With r2SCAN+rVV10, we obtain for Pb3TiO5 in P21 a mass density of 8.02 g/cc, an E$_{compound}$ − E$_{competing}$ phases of 47 meV atom⁻¹ and an E$_{coh}$ of 5.13 eV/atom.
With r2SCAN, we obtain for MgF2 in Pa-3 a mass density of 3.44 g/cc, an E$_{compound}$ − E$_{competing}$ phases of 57 meV atom⁻¹ and an E$_{coh}$ of 4.93 eV/atom. As measured, MgF2 (P42/mnm) has a cohesive energy of 5.08 eV per atom. As measured, MgF2 (sellaite, P42/mnm) has a density of 3.18 g/cm³.
With r2SCAN+rVV10, we obtain for monoclinic CuZnZrTe$_3$ in C2/m a mass density of 6.23 g/cc, an E$_{compound}$ − E$_{competing}$ phases of 166 meV atom⁻¹, an E$_{coh}$ of 3.76 eV/atom and an electronic DOS g(E$_F$) of 0.20 per eV per atom.
Calculations on hexagonal AlZrSiN in P6$_3$mc with r2SCAN yield a mass density of 4.924 g/cc, a mean nearest-neighbour (NN) spacing of 2.263 Å, an a-axis lattice constant of 2.932 Å, a length of lattice vector c of 14.52 Å and an average nearest-neighbor distance at the 3-coordinate Zr site of 2.483 Å.
Calculations on triclinic LiCa$_6$Ni$_3$O$_{12}$ in P1 with r2SCAN yield a mass density of 4.17 g/cc, an E$_{compound}$ − E$_{competing}$ phases of 5 meV atom⁻¹ and an E$_{coh}$ of 5.16 eV/atom.
Calculations on D019 titanium trialuminide with r2SCAN yield a mass density of 3.435 g/cc, a mean nearest-neighbour (NN) spacing of 2.760 Å, an a-axis lattice constant of 5.536 Å, a length of lattice vector c of 4.692 Å and a shortest Al nearest-neighbor distance of 2.757 Å. In the lab, TiAl3 (I4/mmm) shows a density of 3.4 g/cm³.
With r2SCAN, we obtain for trigonal BaFeSbO$_6$ in P312 (ferromagnetic (10-10) planes stacked antiferromagnetically) a mass density of 5.180 g/cc and a mean nearest-neighbour (NN) spacing of 1.969 Å.
With PBEsol, we obtain for orthorhombic V2ZnB3 in #63 a mass density of 6.06 g/cc, an E$_{compound}$ − E$_{competing}$ phases of 80 meV atom⁻¹ and an electronic DOS g(E$_F$) of 0.36 per eV per atom.
Calculations on cubic ZnPdP in F-43m with r2SCAN yield a mass density of 7.141 g/cc, a mean nearest-neighbour (NN) spacing of 2.483 Å, an a-axis lattice constant of 5.735 Å and an average nearest-neighbor distance at the 4-coordinate Zn site of 2.483 Å.
Calculations on triclinic KNa$_2$Ca$_4$Fe$_8$As$_8$P$_4$ in P-1 with r2SCAN yield a mass density of 4.50 g/cc, an E$_{coh}$ of 3.79 eV/atom and an electronic DOS g(E$_F$) of 0.292 per eV per atom.
Calculations on orthorhombic La$_5$Nd$_3$O$_{12}$ in I2$_1$2$_1$2$_1$ with HSE06 yield a mass density of 6.13 g/cc and an E$_{compound}$ − E$_{competing}$ phases of 4 meV atom⁻¹.
Calculations on monoclinic TmMoO$_4$Cl in C2/m with r2SCAN yield a mass density of 5.20 g/cc.
With r2SCAN, we obtain for hexagonal Ti$_2$In in P6$_3$/mmc a mass density of 6.323 g/cc, a mean nearest-neighbour (NN) spacing of 2.772 Å, an a-axis lattice constant of 4.736 Å, a length of lattice vector c of 5.693 Å and an average nearest-neighbor distance at the 11-coordinate In site of 2.945 Å.
With r2SCAN+rVV10, we obtain for Ge$_{35}$Se$_{38}$Te$_{27}$ glass (remark: a learned potential made the glass) a ρ of 4.719 g/cc, a Young modulus of 19.153 GPa, a CN_avg of 2.723, an average bond length d$_{avg}$ of 2.502 Å and a formation energy of -0.089 eV/atom.
Calculations on PbP in C2/m with r2SCAN+rVV10 yield a mass density of 7.679 g/cc, a mean nearest-neighbour (NN) spacing of 2.590 Å, an a-axis lattice constant of 19.10 Å, a lattice constant b of 3.288 Å, a length of lattice vector c of 10.07 Å and an interaxial angle β in the conventional cell of 102.3 deg.
Calculations on Rb2AgCuTe2 in P-6m2 with PBEsol yield a mass density of 5.188 g/cc, a mean nearest-neighbour (NN) spacing of 3.008 Å, an a-axis lattice constant of 4.600 Å, a length of lattice vector c of 10.44 Å and an average nearest-neighbor distance at the 12-coordinate Rb site of 3.723 Å.
Calculations on cubic Co$_4$Ni$_8$CuZn$_3$ in Pm-3m with r2SCAN yield a mass density of 8.92 g/cc, an E$_{compound}$ − E$_{competing}$ phases of 90 meV atom⁻¹, an E$_{coh}$ of 4.04 eV/atom and an electronic DOS g(E$_F$) of 0.85 per eV per atom.
Calculations on CdTe in Im-3 with r2SCAN+rVV10 yield a mass density of 2.08 g/cc, an E$_{compound}$ − E$_{competing}$ phases of 545 meV atom⁻¹ and an E$_{coh}$ of 1.89 eV/atom. Experiment gives CdTe (F-43m) a density of 5.86 g/cm³ (300 K) and a cohesive energy of 2.2 eV per atom.
Calculations on cubic barium bromoiodide (BaIBr) in F-43m with r2SCAN+D3(BJ) yield a mass density of 4.473 g/cc, a mean nearest-neighbour (NN) spacing of 3.462 Å, a mean interatomic distance between iodine and its 4 nearest neighbouring atoms of 3.462 Å and a mean interatomic distance between bromine and its 4 nearest neighbouring atoms of 3.462 Å. Experimentally, BaIBr (Pnma) has a density of 5.2 g/cm³ (single crystal, Eu-doped).
Calculations on VMoAl3Si in Pc with PBEsol yield a mass density of 4.94 g/cc and an electronic DOS g(E$_F$) of 0.39 per eV per atom.
With r2SCAN, we obtain for Ta4W3C6 in R3 a mass density of 15.20 g/cc, an E$_{compound}$ − E$_{competing}$ phases of 158 meV atom⁻¹, an E$_{coh}$ of 8.12 eV/atom and an electronic DOS g(E$_F$) of 0.23 per eV per atom.
With r2SCAN, we obtain for tetragonal Cu$_4$CdZnSi$_2$S$_8$ in P-42m a mass density of 4.18 g/cc, an E$_{compound}$ − E$_{competing}$ phases of 10 meV atom⁻¹ and an E$_{coh}$ of 3.84 eV/atom.
Calculations on hexagonal Zr$_4$ZnC$_2$Sb in P-6m2 with r2SCAN yield a mass density of 6.83 g/cc.
With r2SCAN+rVV10, we obtain for As$_{41}$Ge$_{28}$Te$_{24}$Se$_7$ glass (remark: a learned potential made the glass) a ρ of 5.137 g/cc, a Young modulus of 30.050 GPa, a CN_avg of 2.977, an average bond length d$_{avg}$ of 2.544 Å and a formation energy of 0.067 eV/atom.